According to DFT (r2SCAN), BiAmV2O8 (space group I-4m2) has a mh (∥ ab) of 26 m₀ and a hole mass parallel to the c-axis of 8.8 m₀. At the r²SCAN+rVV10 level, Ba6P3N (space group R-3) shows a mh (∥ ab) of 11 m₀ and a hole mass parallel to the c-axis of 18 m₀. At the r²SCAN+U level, NiCr2O6 (space group P-1) shows a hole effective mass at 8° from the normal to the ab plane of 1.7 m₀ and an effective mass of holes in a direction inclined at 5° to [110] of 2.5 m₀. According to DFT (r2SCAN), BaGe2P2 (space group P42mc) has a mh (∥ ab) of 0.38 m₀ and a hole mass parallel to the c-axis of 0.39 m₀. According to DFT (r2SCAN), Na2Li8U11W2O44 (space group P-1) has a hole band mass in a direction inclined at 2° to [100] of 3.9 m₀ and a hole effective mass at 11° from the normal to the ab plane of 7.0 m₀. At the DFT (r2SCAN) level, BaSrYNbO6 (space group P-1) shows an effective mass of holes in a direction inclined at 8° to [110] of 3.2 m₀, a hole effective mass at 8° from the c axis of 4.1 m₀ and an effective mass of holes in a direction inclined at 3° to [1−10] of 8.8 m₀. At the DFT (r2SCAN) level, CsNdCr2O8 (space group P2/c) shows a hole mass parallel to the c-axis of 4.7 m₀, a hole effective mass perpendicular to the bc plane of 39 m₀ and a hole effective mass along [010] of 44 m₀. According to r²SCAN+rVV10, C9H12INO3 (space group P21) has a hole effective mass along [010] of 10 m₀ and a hole mass along the a-axis of 11 m₀. According to DFT (r2SCAN), BeInAlS4 (space group I-4) has a mh (∥ ab) of 3.2 m₀ and a hole mass parallel to the c-axis of 2.7 m₀. According to r²SCAN+rVV10, C4H6AgN3O3S (space group P-1) has a hole effective mass at 7° from the normal to the ab plane of 7.0 m₀ and a hole effective mass mh* at 14° from [010] of 16 m₀. At the r²SCAN+rVV10 level, C10H11NOS (space group P-1) shows a hole effective mass mh* at 6° from [010] of 3.2 m₀, an effective mass of holes in a direction inclined at 25° to [10−1] of 15 m₀ and an effective mass of holes in a direction inclined at 9° to [101] of 27 m₀. According to r²SCAN+U, FrCoTiOF5 (space group Imma) has a hole effective mass along [010] of 12 m₀.